crystal	space group	theory	remark	result
SnPb3Te4	Pm-3m	DFT (LDA)	-	unit cell volume 253.2 Å³; number of formula units Z 1; volume per atom 31.65 Å³
BaNiN	Cmcm	r²SCAN+rVV10	-	unit cell volume 244.7 Å³; number of atoms in the cell 12
AgFeS2	I-42d	r²SCAN+rVV10	-	cell volume (Z = 4) 327.0 Å³; volume per atom 20.44 Å³
VTaSe4	P2/c	DFT-PBEsol	-	unit-cell volume (12 atoms) 240.9 Å³
LiCaBi	P4/nmm	r²SCAN+rVV10	-	volume of the unit cell (Z = 2) 156.7 Å³
GdNbB4	P6/mmm	DFT-r2SCAN	-	unit cell volume 63.30 Å³; number of atoms in the cell 6
Y4AsBiSb2	Cmmm	DFT (LDA)	-	volume of the unit cell (Z = 2) 430.1 Å³; volume per atom 26.88 Å³
Ti4Co4Si7	I4/mmm	DFT-r2SCAN	-	unit cell volume 754.2 Å³; number of atoms in the cell 60
Na3MgHP2O8	P-1	DFT-r2SCAN	-	cell volume V (Z = 1) 161.8 Å³; volume per atom 10.79 Å³
Li2ScSbS4	P2/m	BLYP	-	unit cell volume 166.3 Å³; number of atoms in the cell 8; volume per atom 20.78 Å³
RhCu2Al3	P-3m1	PET-MAD-S 1.6 (machine-learned potential)	-	unit cell volume 77.75 Å³; number of formula units Z 1
BaSrTi2O6	Amm2	DFT-PBEsol	-	unit cell volume 245.6 Å³; number of atoms in the cell 20
La2Mn2O3Se2	I4/mmm	DFT-PBE	-	volume of the conventional unit cell (18 atoms) 324.9 Å³
La3ScCo4Te4	P-43m	DFT-PBE	-	unit cell volume (12 atoms) 268.2 Å³
La2Ni2I	P-6m2	DFT-r2SCAN	-	unit cell volume (5 atoms) 130.6 Å³; volume per atom 26.11 Å³
Ba2CrNbO6	Fm-3m	PBEsol+U	not the ground state	unit cell volume 520.6 Å³; number of formula units Z 4
HfZrPd3Ag	Imm2	DFT-HSE06	-	unit cell volume (24 atoms) 417.9 Å³
GaAl3Te4	P3m1	r²SCAN+rVV10	-	unit cell volume (8 atoms) 247.8 Å³; volume per atom 30.98 Å³
ScIrSi2	Pnma	DFT-r2SCAN	-	conventional cell volume 243.5 Å³; number of atoms in the cell 16; volume per atom 15.22 Å³
Na2AlH5	P4/mmm	DFT-PBEsol	-	unit cell volume 96.15 Å³; number of atoms in the cell 8; volume per atom 12.02 Å³
CsKPb2Br6	Amm2	DFT-PBEsol	-	unit-cell volume 766.9 Å³; number of formula units Z 2
Fe3Ni2	R-3m	MACE-MPA-0 (machine-learned potential)	-	cell volume (hexagonal axes, Z = 3) 175.2 Å³
L10 TiIr	-	DFT-PBEsol	-	cell volume V (2 atoms) 29.21 Å³
K2NiF4-type Rb2ZnF4	-	DFT-PBEsol	-	unit-cell volume 232.2 Å³; number of formula units Z 2; volume per atom 16.59 Å³
Lu6IrTe2	P-62m	DFT-HSE06	-	conventional cell volume (9 atoms) 229.1 Å³
IrZn	P-6m2	DFT-r2SCAN	-	unit cell volume (Z = 1) 27.66 Å³
PbSnSeTe	R-3m	rev-vdW-DF2	-	unit-cell volume (hexagonal axes) 766.1 Å³; number of atoms in the cell 24
YScInN3	Imm2	SevenNet-0 (machine-learned potential)	-	cell volume 158.0 Å³; number of formula units Z 2
CsRb4ICl4	Imm2	DFT-PBEsol	-	cell volume 779.8 Å³; number of formula units Z 2; volume per atom 38.99 Å³
Sr2Bi3RuO12	C2	DFT-r2SCAN	-	volume of the unit cell (Z = 6) 1673 Å³
Ag2ZnAsS4	I-4	DFT-PBEsol	-	unit cell volume (Z = 2) 345.3 Å³
Pt2CuAl	Pmmm	MS-B86bl	-	unit cell volume (4 atoms) 54.51 Å³